{"compound": "Al2BAs3", "space_group": "Imm2", "method": "DFT (r2SCAN)", "conventional cell volume [Å³]": 235.3, "number of formula units Z": 2}
{"compound": "Rb2Hf9N12", "space_group": "P31m", "method": "DFT (r2SCAN)", "conventional cell volume (Z = 1) [Å³]": 332.3, "volume per atom [Å³]": 14.45}
{"compound": "RhPdBi", "space_group": "P4/nmm", "method": "DFT (LDA)", "conventional cell volume (Z = 2) [Å³]": 107.4}
{"compound": "cesium aluminate", "space_group": "Fd-3m", "method": "DFT (r2SCAN)", "conventional cell volume (Z = 8) [Å³]": 536.6, "volume per atom [Å³]": 16.77}
{"compound": "ScCu2N2Cl", "space_group": "P-6m2", "method": "DFT (r2SCAN)", "conventional cell volume [Å³]": 77.16, "number of formula units Z": 1, "volume per atom [Å³]": 12.86}
{"compound": "CsRbAs3", "space_group": "Fmmm", "method": "DFT-PBEsol", "conventional cell volume [Å³]": 1473, "number of atoms in the cell": 40, "volume per atom [Å³]": 36.83}
{"compound": "Sc3Ti2N4", "space_group": "C2/m", "method": "DFT (r2SCAN)", "conventional cell volume [Å³]": 214.0, "number of atoms in the cell": 18}
{"compound": "ordered Mg0.5Zn0.5O", "space_group": "P4/mmm", "method": "PET-OMAD-S (machine-learned potential)", "conventional cell volume [Å³]": 38.20, "number of atoms in the cell": 4}
{"compound": "Ca2Os2O7", "space_group": "Imm2", "method": "DFT (r2SCAN)", "conventional cell volume [Å³]": 540.8, "number of formula units Z": 4}
{"compound": "TiSiC2", "space_group": "Pmm2", "method": "rev-vdW-DF2", "conventional cell volume (Z = 1) [Å³]": 45.06}
{"compound": "ordered ZnS0.6Te0.2Se0.2", "space_group": "P1", "method": "DFT-PBEsol", "conventional cell volume (10 atoms) [Å³]": 213.6}
{"compound": "HfW2S8", "space_group": "P-3m1", "method": "vdW-DF2", "conventional cell volume (Z = 1) [Å³]": 311.0}
{"compound": "Na2TiO3", "space_group": "C2/c", "method": "DFT-PBEsol", "conventional cell volume [Å³]": 523.2, "number of formula units Z": 8}
{"compound": "Sr3Ti2SnO9", "space_group": "P-3m1", "method": "hybrid DFT (HSE06)", "conventional cell volume [Å³]": 184.6, "number of atoms in the cell": 15, "volume per atom [Å³]": 12.31}
{"compound": "ZrTi2Ga5", "space_group": "I4/mmm", "method": "DFT (r2SCAN)", "conventional cell volume [Å³]": 259.7, "number of formula units Z": 2}
{"compound": "SiGe", "space_group": "Imm2", "method": "GFN1-xTB (tight binding)", "conventional cell volume [Å³]": 463.0, "number of formula units Z": 10}
{"compound": "CsCl-type RhGa", "method": "MS2", "conventional cell volume [Å³]": 26.88, "number of formula units Z": 1, "volume per atom [Å³]": 13.44}
{"compound": "hexagonal Mn5Si3", "method": "DFT-PBEsol", "conventional cell volume (Z = 2) [Å³]": 176.8, "volume per atom [Å³]": 11.05}
{"compound": "V2MoCr", "space_group": "Cmmm", "method": "DFT-PBEsol", "conventional cell volume (8 atoms) [Å³]": 103.8, "volume per atom [Å³]": 12.98}
{"compound": "ZnSiN2", "space_group": "R3m", "method": "DFT-PBE", "conventional cell volume (hexagonal axes, 12 atoms) [Å³]": 129.4}
{"compound": "Y3Fe5Al19", "space_group": "Cmcm", "method": "DFT (r2SCAN)", "conventional cell volume [Å³]": 1773, "number of atoms in the cell": 108}
{"compound": "clausthalite (lead selenide)", "method": "DFT (LDA)", "conventional cell volume [Å³]": 219.8, "number of atoms in the cell": 8}
{"compound": "ScZn2Al", "space_group": "P4/mmm", "method": "DFT-PBEsol", "conventional cell volume [Å³]": 64.93, "number of formula units Z": 1}
{"compound": "LiCN4H2O", "space_group": "P-1", "method": "r2SCAN+D4", "conventional cell volume [Å³]": 178.0, "number of formula units Z": 2}
{"compound": "NaLi2LaSb2", "space_group": "P-3m1", "method": "PET-OMat-S (machine-learned potential)", "conventional cell volume [Å³]": 148.6, "number of formula units Z": 1, "volume per atom [Å³]": 24.76}
{"compound": "SiTe3", "space_group": "Pnma", "method": "r2SCAN+rVV10", "conventional cell volume (Z = 4) [Å³]": 533.3}
{"compound": "LiCrF3", "space_group": "P213", "method": "DFT-PBEsol", "conventional cell volume [Å³]": 221.0, "number of formula units Z": 4}
{"compound": "Pt4Ge4TeS3", "space_group": "R3", "method": "DFT-PBEsol", "conventional cell volume (hexagonal axes) [Å³]": 639.5, "number of formula units Z": 3}
{"compound": "potassium tetrachloroiodate", "space_group": "P4/mcc", "method": "DFT (r2SCAN)", "conventional cell volume (12 atoms) [Å³]": 406.0}
{"compound": "rutile titanium dioxide", "method": "DFT-PBEsol", "conventional cell volume [Å³]": 62.31, "number of atoms in the cell": 6}
{"compound": "GdIn17SnSe8S9", "space_group": "P3m1", "method": "r2SCAN+rVV10", "conventional cell volume [Å³]": 1122, "number of atoms in the cell": 36}
{"compound": "CrGeAsO6", "space_group": "P42nm", "method": "r2SCAN+U", "conventional cell volume (Z = 2) [Å³]": 169.7, "volume per atom [Å³]": 9.430}